{"compound": "(101̄0)-oriented AgMg surface", "space_group": "R3̄m", "system": "thickness t = 5.2 Å", "method": "DFT (LDA)", "work function [eV]": 4.01}
{"compound": "(001)-oriented AcGeNi surface", "space_group": "P4/nmm", "system": "spin polarisation off", "method": "r2SCAN+rVV10", "work function [eV]": 2.47}
{"compound": "(010)-oriented IrO₅W surface", "space_group": "Amm2", "system": "thickness t = 9.8 Å", "method": "DFT (PBE)", "work function [eV]": 5.01}
{"compound": "(010)-oriented MnP₂V surface", "space_group": "Pmn2₁", "system": "thickness t = 10.6 Å", "method": "DFT (PBE)", "remark": "doubtful", "work function [eV]": 4.64}